According to r²SCAN, LaTaNbIr2 (space group I-4m2) has a K0 of 158 GPa. According to r²SCAN, ordered HgGeAs0.5P1.5 (space group C2) (at 300 K) has a 50% thermal conductivity accumulation frequency at 100 nm grain size of 48 cm^-1 and a 90% thermal conductivity accumulation frequency at 100 nm grain size of 140 cm^-1. At the HSE06 with spin–orbit coupling level, holes in NaH2AsO4·H2O (space group P21/m) (remark: The holes are so heavy that they may hop rather than move in bands, which the calculation assumes) shows a peak thermoelectric power factor per relaxation time at 300 K of 12 ×10¹⁰ W/(m K² s), a peak thermoelectric power factor per relaxation time at 600 K of 13 ×10¹⁰ W/(m K² s) and a peak thermoelectric power factor per relaxation time at 900 K of 13 ×10¹⁰ W/(m K² s). According to r²SCAN+U shifted to the HSE06 gap, Tl2NiVF6 (space group Fm-3m) has an absorption coefficient at 589 nm from direct transitions of 0.00 per μm and an ideal solar cell efficiency η (thickness L = 0.5 μm, direct absorption) of 0.9 %. According to r²SCAN, Nb3Te (space group Pm-3n) has a SC gap of 0.57 meV, a spread in the pairing gap Δ of 35 %, a London penetration depth λL of 55 nm, a ξ of 120 nm, an electronic specific heat coefficient γ including electron-phonon enhancement of 7.8 mJ/(K² mol of formula units) and a density of states at the Fermi level for both spins of 0.51 per eV per atom. According to PET-OMAD-S (machine-learned potential), the (110) InAgIrMg surface (space group F-43m) (6.8 Å film) has a surface energy per unit area of 1.1 J m⁻². According to r²SCAN with spin–orbit coupling, SrBa2I6 (space group P-62m) has a valence-band spin-splitting energy of 0.00 meV and a conduction-band spin splitting Δc of 0.00 meV. According to r²SCAN, Sr2AgGa3 (space group Pmm2) has a main component Vzz of the EFG tensor at Ag of 14.8 ×10²¹ V/m² and an asymmetry parameter η of the Ag EFG tensor of 0.64. According to r²SCAN and r²SCAN+rVV10, MoTeS (space group R3m) (remark: signs depend on the cell's orientation) has a Pockels coefficient r33 of -7.41 pm/V, a Pockels coefficient r13 of -0.18 pm/V, a Pockels coefficient r51 of -0.10 pm/V and a Pockels coefficient r22 of 0.04 pm/V. According to r²SCAN, PtEu2Si3 (space group P6/mmm) has a dip position in the reflection spectrum of 630 nm and a reflectance at the dip of 38 %. At the r²SCAN+U level, Cr2MnSrO8 (space group P-3m1) shows a CBM effective mass of 2.90 m₀. At the r²SCAN level, Pd9LaBa2 (space group R-3m) shows a Drude plasma energy ħΩ_p of 2.24 eV, an rms Fermi velocity ⟨v_F²⟩^(1/2) of 2.84 ×10⁵ m/s, an electrical resistivity times electron MFP of 32.6 ×10⁻¹⁶ Ω m², a plasma frequency along the direction where it is lowest of 1.59 eV, a max. plasma freq. of 2.50 eV and an electrical resistivity times electron mean free path (ρ·λ) for transport along the best axis of 27.5 ×10⁻¹⁶ Ω m².